According to r²SCAN, rhombohedral Li16Nb2ON8 (No. 148) has a unit cell volume (hexagonal axes, Z = 3) of 772.7 Å³. At the GGA-PBEsol level, LuAcS3 (Pnma) shows a volume of the conventional unit cell of 491.0 Å³, a number of formula units Z of 4 and a volume per atom of 24.55 Å³. According to r²SCAN, Cs3AuGe4 (Pmmn) has a volume of the conventional unit cell of 588.6 Å³ and a number of atoms in the cell of 16. At the PET-OMat-S (machine-learned potential) level, InAlNAs (R3m) shows a cell volume (hexagonal axes) of 456.4 Å³ and a number of atoms in the cell of 24.